DFT results

With r2SCAN+rVV10, we obtain for Na2UTe3 (C2/m, #12) a calculated electronic band gap of 0.00 eV.
With r2SCAN+rVV10, we obtain for La8Sb5Se (I-4, #82) a calculated electronic band gap of 0.00 eV.
Calculations on L12-ordered Fe3Pt (+3% biaxial strain in the (111) plane, other dimensions held) with PBEsol+DMFT yield a calculated electronic band gap of 0.00 eV.
Calculations on In2CrSe4 (Imma) with r2SCAN+rVV10 yield a calculated electronic band gap of 0.00 eV.
With HSE06, we obtain for CaIn2Ga2 (I4/mmm, #139) a calculated electronic band gap of 0.00 eV.
With WC, we obtain for ordered ZnSe0.8Te0.2 (I-4m2, #119) a calculated electronic band gap of 0.81 eV.
With r2SCAN+rVV10, we obtain for Nb4WSe10 (R3m, #160) a calculated electronic band gap of 0.00 eV.
With r2SCAN+U, we obtain for BaMoO3 (C2221, #20) a calculated electronic band gap of 1.20 eV.
With HSE06, we obtain for Na8SnSb4 (Fd-3m, #227) a calculated electronic band gap of 0.79 eV.
With PBEsol, we obtain for the (101) surface plane of ordered TiIn0.8Ga0.2 (P4/mmm, #123) (11.6 Å film) a calculated electronic band gap of 0.00 eV.
Calculations on ordered Sc0.8In0.2N (R-3m, #166) with HSE06 yield a calculated electronic band gap of 1.48 eV.
With r2SCAN, we obtain for Tb3Co2Ge3 (Cmcm, #63) (remark: 4f levels left out) a calculated electronic band gap of 0.00 eV.
With r2SCAN, we obtain for Zr4MnNi (I422, #97) a calculated electronic band gap of 0.00 eV.
Calculations on Li4SnTe4 (Cmcm, #63) with HSEsol yield a calculated electronic band gap of 1.51 eV.
Calculations on Tl2ZrBr6 (R-3, #148) with r2SCAN+rVV10 yield a calculated electronic band gap of 2.88 eV.
With HSE06, we obtain for Na3WN3 (Cc, #9) a calculated electronic band gap of 2.85 eV.
Calculations on NiPd2In3 (P3m1, #156) with v2-sregTM yield a calculated electronic band gap of 0.00 eV.
Calculations on CoNi3Si4 (Pmc21, #26) (-3% biaxial strain in the (001) plane) with r2SCAN yield a calculated electronic band gap of 0.00 eV.
Calculations on Cu2ZnSiTeS3 (P1, #1) with DD-r2SCANH with spin-orbit coupling yield a calculated electronic band gap of 2.36 eV.
Calculations on ordered Sr0.5Ca0.5SnO3 (Pmn21, #31) with HSE06 yield a calculated electronic band gap of 3.83 eV.
With HSE06, we obtain for ordered AlSe0.5S0.5 (Cmmm, #65) (1 + 1 superlattice) a calculated electronic band gap of 1.02 eV.
With HSE06, we obtain for SrMgPdSnGe (C2221, #20) a calculated electronic band gap of 0.00 eV.
Calculations on ordered HfIn0.5Ga0.5 (Amm2, #38) with HSE06 yield a calculated electronic band gap of 0.00 eV.
With HSE06, we obtain for BaSb2B2O7 (R32, #155) a calculated electronic band gap of 3.54 eV.